With r²SCAN, we obtain for EuCdB5O10 (#14) a mean phonon frequency (Eu) of 123 cm-1, a mean phonon frequency (Cd) of 137 cm-1, a mean phonon frequency (B) of 867 cm-1 and a mean phonon frequency (O) of 565 cm-1. Calculations on a-Ta0.52Ti0.28Nb0.2O2.36 with r²SCAN with HSE06's shift (remark: a learned potential made the glass) yield a calculated Tauc gap of 4.322 eV and a refractive index at 633 nm of 2.172. Calculations on GdSeI (#59) with r²SCAN+rVV10 yield a band centre from the valence band top (filled shells, I 5p) of -1.40 eV. Calculations on Au4Bi3Sb (#221) with r²SCAN+rVV10 yield a reflectance (450 nm) of 83 %, a reflectance (550 nm) of 80 %, a reflectance (633 nm) of 75 % and a reflectance (650 nm) of 75 %. Calculations on Zn2SiO4 (Pnma) with r²SCAN yield a mean Bader basin volume (Zn) of 9.0 Å³, a mean Bader basin volume (Si) of 2.9 Å³ and a mean Bader basin volume (O) of 13.2 Å³. With r²SCAN, we obtain for Ca3SrNb2O9 (#164) a lowest optical phonon at the zone centre (negative if imaginary) of -233.3 cm⁻¹. Calculations on RaS2 (C2/c) (-1.6% biaxial strain in the (001) plane) with HISS yield a calculated band gap of 3.4 eV. With r²SCAN+U, we obtain for GeVO2 (C2/m) (remark: metallic, and in good metals electrons carry most of the heat) a bulk over shear modulus of 2.11, a longitudinal sound speed of 6.36 km/s, a transverse sound speed of 3.43 km/s, a mean sound speed of 3.83 km/s, a Debye temperature of 496 K and a minimum lattice thermal conductivity of 1.4 W/(m K). Calculations on InGa3Se4 (Pnma) with r²SCAN+rVV10 yield a volume of 25 Å³/atom. Calculations on Cu substituting for Cr in WCrMn4 (F-43m) (1 in 4) with HISS (remark: doubtful: the cells may be in different spin or electronic states, so their differences needn't come from the stated change) yield a density of states within about 0.4 eV of the Fermi level of 0.281 states/eV per atom. Calculations on Cs2ReCl6 (#225) with r²SCAN+rVV10 yield a mean electron effective mass of 2.70 m_e. Calculations on RbAgBaI4 (#11) with r²SCAN+rVV10 yield an energy above hull of 28 meV/atom, a cohesive energy of 3.17 eV/atom, a density of 4.77 g/cm³ and a formation energy with spin-orbit coupling of -1.431 eV/atom. Calculations on Fd-3m LaMg2(111) on P63/mmc WSe2(0001) with r²SCAN+rVV10 (remark: this method failed a lab check: work of separation) yield a work of separation of 0.810 J/m². Calculations on Se vacancy in stannite Ag2CdGeSe4 (I-42m) with DD-RSH-CAM yield a transition level above valence band (+2/0) of 0.44 eV and a transition level below conduction band (+2/0) of 0.75 eV. With r²SCAN, we obtain for ScHf4C6 (#139) a formation energy of -0.8 eV/atom. Calculations on B5P3AsSb (#160) (+1.8% shear deformation between [1-100] and [0001]) with r²SCAN yield an energy relative to the unstrained cell of 1.679 meV/atom and a shear stress of 2.235 GPa. Calculations on YInO3 (#185) with r²SCAN yield a specific heat at 300 K of 0.403 J/(g K). With GGA-PBEsol, we obtain for ZrAlSe (#129) (with the lattice vectors of ZrGaSe) a lowest optical phonon at the zone centre (negative if imaginary) of 96.25 cm⁻¹. With r²SCAN + SOC, we obtain for electron transport in orthorhombic Ta2NiSe5 (remark: The undoped crystal's own electrons and holes change the coefficient by 10 μV/K or more up to 10²⁰ per cm³ at 300 K, up to 10²¹ at 600 K and up to 10²¹ at 900 K, and the second set's often at heavier doping and lower temperature too. Those values hang on the overlap, and on giving electrons and holes the same relaxation time. r2SCAN can close a real gap) a Seebeck coefficient at 600 K (doping 1e+18 per cm³) of -16 μV/K, a Seebeck coefficient at 600 K (doping 1e+19 per cm³) of -17 μV/K, a Seebeck coefficient at 600 K (doping 1e+20 per cm³) of -27 μV/K and a Seebeck coefficient at 600 K (doping 1e+21 per cm³) of -62 μV/K. Calculations on BaLaNi4Si2 (#187) with r²SCAN yield a field gradient Vzz (Ba) of -24.8 ×10²¹ V/m², a field gradient's asymmetry (Ba) of 0.00, a quadrupole coupling size (Ba) of 142 MHz, a highest NQR line (Ba) of 70.8 MHz, a field gradient Vzz (La) of -17.5 ×10²¹ V/m² and a field gradient's asymmetry (La) of 0.00. Calculations on LiCuAl2Se4 (#121) with GGA-PBEsol yield a lowest optical phonon at the zone centre (negative if imaginary) of 73.24 cm⁻¹, a mean electronic relative permittivity of 6.510 and a long-wavelength refractive index (mean over directions) of 2.551. Calculations on RbRhAs (#129) with r²SCAN+rVV10 yield a states at the Fermi level per eV per atom of its element (Rh 4d) of 0.49, a states at the Fermi level per eV per atom of its element (As 4s) of 0.030 and a states at the Fermi level per eV per atom of its element (As 4p) of 0.45. With HSE12s, we obtain for Ga4BP4Sb (#160) (external pressure of 6 GPa) a volume of 19 Å³/atom. Calculations on Cu2Te2S (#12) ((001) plane strained biaxially by -3%) with r²SCAN yield a volume of 22 Å³/atom.